DFT results

Within DFT (r2SCAN), SrFeTa2N4 (space group Cmcm) is found to have an EFG Vzz (Ta) of -10.3 ×10²¹ V/m², an asymmetry parameter η of the Ta EFG tensor of 0.58, an abs(CQ) for Ta of 789 MHz and a position of the highest-frequency peak in the tantalum NQR spectrum of 163 MHz.
Within DFT (r2SCAN), scandium cobalt silicide (Sc3Co2Si4) (space group C2/m) is found to have an EFG Vzz (Co) of 4.56 ×10²¹ V/m², an asymmetry parameter η of the Co EFG tensor of 0.90, an abs(CQ) for Co of 46.3 MHz and a position of the highest-frequency peak in the cobalt NQR spectrum of 9.07 MHz.
palladium platinum telluride (PdPtTe3) (space group R-3) was studied in r²SCAN+rVV10, where its EFG Vzz (Te) equals -28.6 ×10²¹ V/m² and its asymmetry parameter η of the Te EFG tensor equals 0.13.
CaCu4In8 intermetallic (space group I4/mmm) was studied in DFT (r2SCAN), where its EFG Vzz (Ca) equals 0.49 ×10²¹ V/m², its asymmetry parameter η of the Ca EFG tensor equals 0.00, its abs(CQ) for Ca equals 0.482 MHz, its position of the highest-frequency peak in the calcium NQR spectrum equals 0.103 MHz, its EFG Vzz (Cu) equals -1.27 ×10²¹ V/m² and its asymmetry parameter η of the Cu EFG tensor equals 0.32.
Within DFT (r2SCAN), ScTaNi2Pt4 intermetallic (space group Pmm2) is found to have an EFG Vzz (Sc) of 1.20 ×10²¹ V/m², an asymmetry parameter η of the Sc EFG tensor of 0.10, an abs(CQ) for Sc of 6.40 MHz, a position of the highest-frequency peak in the scandium NQR spectrum of 1.37 MHz, an EFG Vzz (Ta) of 6.66 ×10²¹ V/m² and an asymmetry parameter η of the Ta EFG tensor of 0.51.
Within r²SCAN+U, nickel platinum fluoride (NiPtF6) (space group P-31c) is found to have an EFG Vzz (Ni) of -0.144 ×10²¹ V/m², an asymmetry parameter η of the Ni EFG tensor of 0.00, an abs(CQ) for Ni of 0.565 MHz, a position of the highest-frequency peak in the nickel NQR spectrum of 0.283 MHz, an EFG Vzz (F) of 22.5 ×10²¹ V/m² and an asymmetry parameter η of the F EFG tensor of 0.25.
double perovskite MoCoBa2O6 was studied in r²SCAN+U, where its EFG Vzz (O) equals 2.97 ×10²¹ V/m², its asymmetry parameter η of the O EFG tensor equals 0.09, its abs(CQ) for O equals 1.84 MHz and its position of the highest-frequency peak in the oxygen NQR spectrum equals 0.550 MHz.
Within DFT (r2SCAN), Ir2Sr2Ge2B (space group C2/m) is found to have an EFG Vzz (Sr) of 2.69 ×10²¹ V/m², an asymmetry parameter η of the Sr EFG tensor of 0.21, an abs(CQ) for Sr of 19.8 MHz, a position of the highest-frequency peak in the strontium NQR spectrum of 3.29 MHz, an EFG Vzz (Ge) of 10.7 ×10²¹ V/m² and an asymmetry parameter η of the Ge EFG tensor of 0.40.